Calculated properties

KCd2Br5 (space group P21/m) by G₀W₀@r2SCAN (with r2SCAN's spin-orbit coupling added) → computed E_g^dir (G0W0+SOC) 4.97 eV, computed difference between the direct and fundamental band gaps (G0W0+SOC) 0.13 eV
URu₃B₂ (space group P6/mmm, #191) by r2SCAN meta-GGA → maximum ρλ over the transport axes 19.9 ×10⁻¹⁶ Ω m², charge-current spin polarization P_j -27 %
beta-Ga2O3 (space group C2/m), Cl on O's site next to Zn on Ga's site by HSE06 hybrid DFT → total magnetic moment in charge state +2 0 μ_B, total magnetic moment in charge state +1 1 μ_B, total magnetic moment in charge state 0 0 μ_B
VMnRh₂ (space group P4/mmm, #123) by r2SCAN meta-GGA → total magnetic moment per atom 0.64 μB/atom